DFT-r2SCAN run on VPd5 [Cmmm] finished: ρλ along the worst axis = 19.6 ×10⁻¹⁶ Ω m²